1. Hf3PtS6Se2 (#156): r2SCAN+rVV10 cell volume V 270.4 Å³, number of atoms in the cell 12
2. Ta10CoRh intermetallic (#139): r²SCAN cell volume V (24 atoms) 407.9 Å³, volume per atom 17.00 Å³
3. magnesium orthosilicate (#122): rigid-ion Morse (force field) cell volume V (Z = 4) 325.1 Å³, volume per atom 11.61 Å³
4. zinc oxide (#216): LDA cell volume V (Z = 4) 89.74 Å³
5. C3H4I2O2 (#14): r2SCAN+D3(BJ) cell volume V 716.4 Å³, number of atoms in the cell 44
6. cesium bismuth copper bromide CsBiCuBr6 (#1): r2SCAN+U+rVV10 cell volume V 299.7 Å³, number of formula units Z 1
7. zirconium palladium platinum silicide ZrPd2PtSi4 (#6): r²SCAN cell volume V 126.0 Å³, number of formula units Z 1
8. chromium(II) oxide (#131): PBE+U cell volume V (4 atoms) 49.16 Å³
9. Y3Ru2In intermetallic (#123): LDA cell volume V (Z = 1) 123.0 Å³, volume per atom 20.50 Å³
10. CsRbAu2Cl2F4 (#8): PBEsol+D3(BJ) cell volume V 468.0 Å³, number of formula units Z 2
11. calcium tungsten fluoride CaWF5 (#14): r2SCAN+U cell volume V (Z = 4) 432.9 Å³
12. LaCoRh intermetallic (#74): PET-OMat-S (machine-learned potential) (remark: not the ground state) cell volume V 211.8 Å³, number of formula units Z 4